With revTPSS, we obtain for Mo1 S3 Te1 Ti1 in P3m1, no. 156 (remark: doubtful: it includes the strain energy of another functional's geometry) a heat of formation of -0.88 eV/atom.
With r²SCAN, we obtain for Na4LiOsO6 in C2/m a heat of formation of -1.66 eV/atom.
Calculations on Ga1 Ge1 Sc1 in Cmmm, no. 65 with r²SCAN yield a heat of formation of -0.56 eV/atom.
With r²SCAN, we obtain for As1 Ca2 Mo2 O12 Rb3 in C2/c, no. 15 a heat of formation of -2.40 eV/atom.
Calculations on Ge1 Mn3 in Pm-3n, no. 223 with r²SCAN (remark: doubtful) yield a heat of formation of -0.04 eV/atom.
With r²SCAN+U, we obtain for α-MnMoO4-type chromium vanadate a heat of formation of -2.35 eV/atom.
With r²SCAN+U, we obtain for Cr1 Mg1 O12 P4 in C2/c, no. 15 a heat of formation of -2.51 eV/atom.
Calculations on F1 H4 K5 in R-3m, no. 166 with r²SCAN yield a heat of formation of -0.82 eV/atom.
With RPA, we obtain for CrB-type YSi in Cmcm (on the r2SCAN structure) a heat of formation of -0.89 eV/atom. In experiments on it, the formation enthalpy is -135 kJ/mol (298 K).
With BEEF-vdW, we obtain for H1 Ni1 Se2 in Pmn21, no. 31 (remark: doubtful: it includes the strain energy of another functional's geometry) a heat of formation of -0.09 eV/atom.
Calculations on sodium tetratungstate in P-1, no. 2 (spin polarization neglected) with r²SCAN yield a heat of formation of -2.33 eV/atom. In the lab, Na2W4O13 (P-1) shows a formation enthalpy of -4146 kJ/mol.
With r²SCAN, we obtain for Ni2FeGa in Fm-3m a heat of formation of -0.23 eV/atom.